Calculated properties

Task: estimate the HSE06 + SOC result for Cd5 Se1 Te4 (No. 156).
Answer: intrinsic Seebeck coefficient at 600 K -431 μV/K and intrinsic Seebeck coefficient at 900 K -306 μV/K

Task: estimate the rev-vdW-DF2 result for Ag1 Cu4 In1 (No. 12) (on the lattice of Au4AgIn).
Answer: near-Fermi-level density of states (DOS, window half-width ≈ 0.2 eV) 0.350 states/eV per atom

Q: What does HSE06 give for Ca3 Pt4 Si2 (No. 12)?
A: The near-Fermi-level density of states (DOS, window half-width ≈ 0.4 eV) is 0.384 states/eV per atom.

Q: What does PBEsol, with the gap widened to HSE06's give for chalcopyrite-type LiPN2?
A: The high-frequency dielectric constant with the band gap corrected to the HSE06 value is 3.8 and the total (electronic + ionic) dielectric constant with the gap shifted to that of HSE06 is 8.6.

Task: estimate the HSE06 result for a nearest-neighbor O_i–Ti_Zr pair in monoclinic zirconium oxide (No. 14) (remark: the host may rearrange around Ti_Zr–O_i(-3); shallow levels aren't counted).
Answer: minimum stable charge -3 e

Task: estimate the r²SCAN+rVV10 result for Ag2 Ca2 Mn1 Ni7 (No. 6).
Answer: average volume per atom 14.1 Å^3/atom

Q: What does r2SCAN give for Ag2 Cu2 O6 Te1 (No. 12) (at 600 K)?
A: The Λ_median of heat-carrying phonons is 6.5 nm, the median speed of heat-carrying phonons is 2.6 km/s and the κ-weighted median phonon relaxation time is 2.2 ps.

Q: What does r²SCAN+DMFT at 600 K with a fixed double counting, paramagnetic give for K2CoN (I4/mcm) (double counting: fixed, bands: r2scan, kelvin: 600)?
A: The DMFT bandgap Eg in the PM phase is 0.0 eV, the largest persistent on-site moment along one axis in the paramagnetic DMFT solution is 1.07 Bohr magnetons and the highest DMFT-calculated instantaneous local moment along the quantization axis is 1.61 Bohr magnetons.

Q: What does r2SCAN give for a (0001)-oriented chromium monoarsenide surface (No. 194) (As termination above Cr)?
A: The electron work function is 4.75 eV.

Task: estimate the HSE06 result for Na2Ca2F7 (P-4m2).
Answer: maximum magnitude of the atomic-sphere moment μ(F) 0.56 Bohr magnetons

Q: What does PBEsol give for C1 Mg1 Ti1 Zr2 (No. 123)?
A: The lowest Γ-point phonon frequency excluding acoustic modes (imaginary reported as negative) is 172.1 1/cm, the ab-plane electron-phonon resistivity at 300 K is 34.58 μΩ-cm, the phonon-induced electrical resistivity in the c direction at 300 K is 35.64 μΩ-cm, the electron-phonon mass enhancement parameter λ is 0.353 and the mean free path le of conduction electrons at 300 K is 4.439 nm.

Q: What does r2SCAN give for Fe8 Mg3 Nb1 (No. 160)?
A: The rigidity modulus is 67.5 GPa, the Young's modulus is 169 GPa, the Poisson coefficient is 0.25, the mass density is 6.05 g/cm³, the bulk modulus is 112 GPa and the universal anisotropy index A^U is 0.08.